DFT results

We ran r2SCAN+rVV10 on monoclinic Tl₂PbCeI₈ (P2/m, no. 10) and found that its Ce 5d orbital occupancy per atom is 2.1, its Ce 4f orbital occupancy per atom is 1.1, its centre of gravity of the occupied Ce 4f states with respect to the top of the valence band is -1.13 eV, its I 5p orbital occupancy per atom is 5.2 and its centre of gravity of the occupied I 5p states with respect to the top of the valence band is -1.70 eV. When ZnBeTe2 (I-42d) is calculated with r2SCAN+rVV10, the Zn 3d orbital occupancy per atom is 10, the centre of gravity of the occupied Zn 3d states with respect to the top of the valence band is -6.92 eV, the Te 5s orbital occupancy per atom is 1.6, the centre of gravity of the occupied Te 5s states with respect to the top of the valence band is -11.23 eV, the Te 5p orbital occupancy per atom is 4.6 and the centre of gravity of the occupied Te 5p states with respect to the top of the valence band is -2.64 eV. We ran r2SCAN meta-GGA on tetragonal CaScGa₂ (P4/mmm, no. 123) and found that its Sc 3d orbital occupancy per atom is 1.9, its occupied Sc 3d band center relative to the Fermi level is -1.96 eV, its Ga 4s orbital occupancy per atom is 1.4, its occupied Ga 4s band center relative to the Fermi level is -6.28 eV, its Ga 4p orbital occupancy per atom is 2.6 and its occupied Ga 4p band center relative to the Fermi level is -2.16 eV. We ran r2SCAN meta-GGA on ZrFeBC (P4/nmm) and found that its Zr 4d orbital occupancy per atom is 2.7, its occupied Zr 4d band center relative to the Fermi level is -3.91 eV, its Fe 3d orbital occupancy per atom is 6.8, its occupied Fe 3d band center relative to the Fermi level is -2.58 eV, its B 2p orbital occupancy per atom is 2.7 and its occupied B 2p band center relative to the Fermi level is -4.68 eV. When LaCo2Zn2 (C2/m) is calculated with r2SCAN meta-GGA, the Zn 3d orbital occupancy per atom is 10 and the occupied Zn 3d band center relative to the Fermi level is -7.28 eV. When Sr5Ga2Al3Sn (P-6m2) is calculated with r2SCAN meta-GGA, the Sn 5s orbital occupancy per atom is 1.7, the occupied Sn 5s band center relative to the Fermi level is -6.68 eV, the Sn 5p orbital occupancy per atom is 4.2 and the occupied Sn 5p band center relative to the Fermi level is -1.22 eV. We ran r2SCAN meta-GGA on orthorhombic TlFeHfS₃ (Cmcm, no. 63) and found that its Tl 6s orbital occupancy per atom is 1.9, its occupied Tl 6s band center relative to the Fermi level is -5.61 eV, its Tl 6p orbital occupancy per atom is 0.9, its Fe 3d orbital occupancy per atom is 6.6, its occupied Fe 3d band center relative to the Fermi level is -2.73 eV and its Hf 5d orbital occupancy per atom is 2.9. We ran r2SCAN meta-GGA on La2Ag2Zn3 (C2/m) and found that its Zn 3d orbital occupancy per atom is 10 and its occupied Zn 3d band center relative to the Fermi level is -7.34 eV. When BaScAu2Sb2 (P-3m1) is calculated with r2SCAN+rVV10, the Sb 5s orbital occupancy per atom is 1.7, the occupied Sb 5s band center relative to the Fermi level is -10.24 eV, the Sb 5p orbital occupancy per atom is 4.2 and the occupied Sb 5p band center relative to the Fermi level is -3.59 eV. When triclinic C₃₂H₁₆F₁₂N₆O₄S₈Zn (P1̄, no. 2) is calculated with r2SCAN+rVV10, the F 2p orbital occupancy per atom is 5.0 and the centre of gravity of the occupied F 2p states with respect to the top of the valence band is -7.64 eV. When Sc3Cu3Sb4 (I-43d) is calculated with r2SCAN meta-GGA, the Sc 3d orbital occupancy per atom is 1.9, the centre of gravity of the occupied Sc 3d states with respect to the top of the valence band is -2.19 eV, the Cu 3d orbital occupancy per atom is 9.7, the centre of gravity of the occupied Cu 3d states with respect to the top of the valence band is -3.80 eV, the Sb 5s orbital occupancy per atom is 1.7 and the centre of gravity of the occupied Sb 5s states with respect to the top of the valence band is -9.63 eV. We ran r2SCAN+rVV10 on hexagonal KZnSb (P6̄m2, no. 187) and found that its K 3p orbital occupancy per atom is 6.0, its centre of gravity of the occupied K 3p states with respect to the top of the valence band is -14.67 eV, its Zn 3d orbital occupancy per atom is 10, its centre of gravity of the occupied Zn 3d states with respect to the top of the valence band is -7.33 eV, its Sb 5s orbital occupancy per atom is 1.8 and its centre of gravity of the occupied Sb 5s states with respect to the top of the valence band is -9.09 eV. When monoclinic BiRh₂Se₂ (P2₁/m, no. 11) is calculated with r2SCAN meta-GGA, the Se 4p orbital occupancy per atom is 4.2 and the occupied Se 4p band center relative to the Fermi level is -3.93 eV. When La3RhIr (C2/m) is calculated with r2SCAN meta-GGA, the Ir 5d orbital occupancy per atom is 8.0 and the occupied Ir 5d band center relative to the Fermi level is -2.67 eV. We ran r2SCAN meta-GGA on hexagonal K₃Nb₃O₆(BO₃)₂ (P6̄2m, no. 189) and found that its O 2p orbital occupancy per atom is 4.9 and its centre of gravity of the occupied O 2p states with respect to the top of the valence band is -2.36 eV. We ran r2SCAN meta-GGA on orthorhombic CeCr₂B₆ (Immm, no. 71) and found that its B 2p orbital occupancy per atom is 2.4 and its occupied B 2p band center relative to the Fermi level is -4.92 eV. We ran r2SCAN meta-GGA on orthorhombic Y₂Pd₂Sn (Cmmm, no. 65) and found that its Sn 5p orbital occupancy per atom is 3.0 and its occupied Sn 5p band center relative to the Fermi level is -2.43 eV. We ran r2SCAN meta-GGA on Ba3Rh4Zn4 (I-43m) and found that its Ba 5p orbital occupancy per atom is 6.0, its occupied Ba 5p band center relative to the Fermi level is -13.42 eV, its Rh 4d orbital occupancy per atom is 8.8, its occupied Rh 4d band center relative to the Fermi level is -1.62 eV, its Zn 3d orbital occupancy per atom is 10 and its occupied Zn 3d band center relative to the Fermi level is -6.76 eV. When tetragonal Co₂PdPt₉ (P4/mmm, no. 123) is calculated with r2SCAN meta-GGA, the Co 3d orbital occupancy per atom is 7.5, the occupied Co 3d band center relative to the Fermi level is -2.79 eV, the Pd 4d orbital occupancy per atom is 9.2, the occupied Pd 4d band center relative to the Fermi level is -2.80 eV, the Pt 5d orbital occupancy per atom is 9.0 and the occupied Pt 5d band center relative to the Fermi level is -3.52 eV. We ran r2SCAN meta-GGA on trigonal KAgPtF₆ (P3̄1c, no. 163) and found that its F 2p orbital occupancy per atom is 5.6 and its centre of gravity of the occupied F 2p states with respect to the top of the valence band is -3.78 eV. We ran r2SCAN+U on rhombohedral BaCo(AsO₄)₂ (R3̄, no. 148) and found that its As 4p orbital occupancy per atom is 1.2, its centre of gravity of the occupied As 4p states with respect to the top of the valence band is -4.54 eV, its O 2p orbital occupancy per atom is 5.0 and its centre of gravity of the occupied O 2p states with respect to the top of the valence band is -2.37 eV. We ran r2SCAN meta-GGA on rhombohedral Rb₂Sc(IO₃)₆ (R3̄, no. 148) and found that its Rb 4p orbital occupancy per atom is 6.0, its occupied Rb 4p band center relative to the Fermi level is -7.94 eV, its Sc 3d orbital occupancy per atom is 1.2, its occupied Sc 3d band center relative to the Fermi level is -3.03 eV, its I 5p orbital occupancy per atom is 2.2 and its occupied I 5p band center relative to the Fermi level is -4.88 eV. We ran r2SCAN+rVV10 on monoclinic CaGe₅Br₁₂ (C2/m, no. 12) and found that its Ge 4s orbital occupancy per atom is 2.0, its centre of gravity of the occupied Ge 4s states with respect to the top of the valence band is -6.02 eV, its Ge 4p orbital occupancy per atom is 1.6, its Br 4p orbital occupancy per atom is 5.3 and its centre of gravity of the occupied Br 4p states with respect to the top of the valence band is -2.25 eV. When hexagonal Zn₃GaAl₃ (P6₃/m, no. 176) is calculated with r2SCAN meta-GGA, the Al 3p orbital occupancy per atom is 2.4 and the occupied Al 3p band center relative to the Fermi level is -4.65 eV.